Within r²SCAN+rVV10, HoICl2 (space group C2/m) is found to have a mean atomic volume of 34 Å³/atom. Within HSE06 with spin–orbit coupling, negative charge carriers (e⁻) in SO₃ (space group P2₁/c) is found to have a Seebeck coefficient at 600 K and a carrier concentration of 1e+18 cm⁻³ of -550 μV/K, a Seebeck coefficient at 600 K and a carrier concentration of 1e+19 cm⁻³ of -353 μV/K, a Seebeck coefficient at 600 K and a carrier concentration of 1e+20 cm⁻³ of -169 μV/K and a Seebeck coefficient at 600 K and a carrier concentration of 1e+21 cm⁻³ of -42 μV/K. Within r²SCAN+rVV10, C₃H₁₆F₇N (space group P6₃) is found to have a theoretical VBM–CBM gap of 8.1 eV. The (010) surface of Y7Al2Te2 (space group Imm2) was studied in r²SCAN, where its vacuum work function equals 3.5 eV. CuCd(SeO₃)₂ (space group P2₁/c) was studied in r²SCAN, where its separation of the two highest valence bands in the VBM spin channel equals 0.00 eV. Within r²SCAN+rVV10, TaPtSe5 (space group Cmcm) is found to have a product of resistivity and electron mean free path along the least favourable axis of 552 ×10⁻¹⁶ Ω m². Within r²SCAN, Pd₄CuAgAu₂ (space group P4/mmm) is found to have an unsigned quadrupole coupling constant (QCC) of Cu of 2.06 MHz, a highest nuclear quadrupole resonance frequency of copper of 1.03 MHz, an electric field gradient V_zz at Ag of 0.49 ×10²¹ V/m² and an electric field gradient asymmetry η at the silver nucleus of 0.00. Y₃Ru₄Si₁₂ (space group Cmce) was studied in GGA-PBEsol, where its Eliashberg coupling constant λ equals 0.49, its relative contribution of the three lowest phonon branches to λ equals 2 %, its superconducting T_c equals 1.5 K, its T_c^aniso equals 1.6 K, its McMillan T_c equals 1.7 K and its T_c^AD equals 1.7 K. Within r²SCAN with HSE06 band edges, a Tm-on-Cd substitution (Tm_Cd) in stannite Cu₂CdGeSe₄ (space group I-42m) (in the growth regime where the defect forms most readily) is found to have a formation energy E_f of the defect with charge +1 for a Fermi level at the top of the valence band of 0.78 eV and a formation energy E_f of the defect with charge 0 for a Fermi level at the top of the valence band of 1.62 eV. Within GGA-PBEsol, an Ir-on-Pt substitution (Ir_Pt) in CoPtCu₂ (space group P4mm) (1 in every 8 substituted) is found to have a density of states within about 0.4 eV of the Fermi energy of 0.812 states/eV per atom, a spin polarization ratio near the Fermi energy of -39.75 %, a total spin magnetic moment of the cell of 15.22 Bohr magnetons and a highest spin moment of any atom of 1.698 Bohr magnetons. Within r²SCAN, TiCu₂Zn₃ (space group P6₃/mmc) is found to have an electric field gradient V_zz at Ti of -4.03 ×10²¹ V/m², an electric field gradient asymmetry η at the titanium nucleus of 0.00, an unsigned quadrupole coupling constant (QCC) of Ti of 24.1 MHz, a highest nuclear quadrupole resonance frequency of titanium of 5.16 MHz, an electric field gradient V_zz at Cu of 1.67 ×10²¹ V/m² and an electric field gradient asymmetry η at the copper nucleus of 0.00. Within G0W0+BSE, InHCl (space group I4/mmm) (under 6 GPa pressure) is found to have an E_b (lowest direct exciton) of 0.432 eV and a BSE refractive index at 589 nm of 2.673. Within r²SCAN with HSE06 band edges, a F-on-O substitution (F_O) in Ca₂Ge₃O₈ (space group C2/m) (Wyckoff position 4i (0.39, 0, 0.54), at the chemical potential limit that most favours the defect) is found to have a formation energy E_f of the defect with charge +1 for a Fermi level at the top of the valence band of -2.28 eV and a formation energy E_f of the defect with charge -1 for a Fermi level at the top of the valence band of 6.29 eV. A 2D slab of ordered SnS₀.₅Se₁.₅ (space group Cm) (1 monolayer) was studied in PET-OMat-S+D3(BJ) (machine-learned potential), where its cleavage energy equals 0.3 J m⁻². Within r²SCAN, Ni5Ge (space group C2/m) (remark: metallic, and in good metals electrons carry most of the heat) is found to have a B/G of 2.57, a longitudinal speed of sound of 5.86 km/s, a speed of sound (transverse waves) of 2.96 km/s, an average elastic wave velocity v_m of 3.32 km/s, a θ_Debye of 447 K and a κ_min of 1.3 W m-1 K-1. a (100)-oriented Au₃TaSe₄ surface (space group P-43m) was studied in r²SCAN+rVV10 (remark: may be polar), where its surface energy per unit area equals 0.5 J m⁻². Within r²SCAN with HSE06 band edges, antisite Mg on the Be sublattice (Mg_Be) in MgBeSe₂ (space group I-42d) (in the growth regime where the defect forms most readily) is found to have a defect formation energy with E_F halfway between the VBM and CBM of 0.18 eV. Ti₃CS₃ (space group P2₁/m) was studied in r²SCAN, where its colour parameter L* equals 68, its redness (a*) equals 1, its yellowness (b*) equals 9 and its C*_ab equals 9. Ni₄Pt₅ (space group I4/mmm) was studied in r²SCAN, where its real part of the relative permittivity at 633 nm equals -19 and its ε_2 at 633 nm equals 23. The Nd vacancy (V_Nd) in Na₅Nd₄Si₄O₁₆F (space group I-4) was studied in r²SCAN with HSE06 band edges (remark: further charges may be stable), where its photoluminescence linewidth at 300 K for recombination of a conduction-band electron with the defect in charge state -2 equals 0.78 eV. Within r²SCAN with HSE06 band edges, a Li-on-Ca substitution (Li_Ca) in CaCuSb (space group P6₃/mmc) is found to have a (0/-) CTL above the VBM of 0.01 eV and a (0/-) CTL below the CBM of 0.29 eV. Within HSE06+D3, a 2D slab of ordered In₀.₅Ga₀.₅S₀.₅Se₀.₅ (space group P3m1) (1 monolayer) (remark: doubtful) is found to have a surface electron affinity (EA) of 4.2 eV. Within PET-OMat-S (machine-learned potential), the neutral Ti vacancy (V_Ti) (next to 4 O) in Ti₈CO₄ (space group P-4m2) (26-atom supercell, referenced to the pure elements) is found to have an E_f of 1.2 eV. a (0001)-oriented Y₆TeO₁₂ surface (space group R-3) (3 O termination above 3 O and 3 Y, from the bulk band edges) was studied in r²SCAN, where its surface electron affinity (EA) equals 2.8 eV.